DFT results

Within r2SCAN meta-GGA, YAgAl4Ge2 [R-3m] is found to have a ΔE_hull of 0.0 meV atom⁻¹, a cohesion energy of 3.96 eV per atom, a density of states at the Fermi level of 0.18 per eV per atom, a γ_band of 3.36 mJ/(mol K²) and a D_calc of 4.71 g/cm3. FeZn8 [I4/mmm] was studied in r2SCAN meta-GGA, where its ΔE_hull equals 39 meV atom⁻¹, its cohesion energy equals 1.80 eV per atom, its density of states at the Fermi level equals 0.25 per eV per atom, its γ_band equals 5.22 mJ/(mol K²) and its D_calc equals 7.83 g/cm3.